GFN1-xTB (tight binding) predicts that anti-CdI2-type Ti2O [P-3m1] (-0.5% uniaxial strain along [0001]) has a near-Fermi-level density of states (DOS, window half-width ≈ 0.2 eV) of 2.283 states/eV per atom, a mean Fermi velocity ⟨v_F⟩ of 0.807 10⁵ m/s, a strain energy E_s of -0.011 meV per atom and a longitudinal stress in uniaxial tension (+) or compression (−) of -0.978 GPa.
hybrid DFT (HSE06) predicts that Zr2NiSn [P21/m, No. 11] has a near-Fermi-level density of states (DOS, window half-width ≈ 0.2 eV) of 0.628 states/eV per atom.